{"compound": "Ga2Pt2Ba3", "space_group": "Immm", "method": "r²SCAN", "E_form [eV per atom]": -0.75}
{"compound": "Al4Ir2Mn", "space_group": "R-3m", "method": "GGA-PBEsol", "remark": "without LO-TO splitting", "top zone-centre optical mode [1/cm]": 376}
{"compound": "InZnPdHf", "space_group": "F-43m", "method": "r²SCAN", "11 component of the elastic stiffness tensor in Voigt notation [GPa]": 150, "12 component of the elastic stiffness tensor in Voigt notation [GPa]": 126, "44 component of the elastic stiffness tensor in Voigt notation [GPa]": 67.1}
{"compound": "NaEuPd4", "space_group": "F-43m", "method": "r²SCAN", "imaginary part of the interband dielectric function at 0.5 eV": 54, "imaginary part of the interband dielectric function at 0.75 eV": 35, "imaginary part of the interband dielectric function at 1 eV": 34, "imaginary part of the interband dielectric function at 1.25 eV": 27, "imaginary part of the interband dielectric function at 1.5 eV": 32, "imaginary part of the interband dielectric function at 2 eV": 19}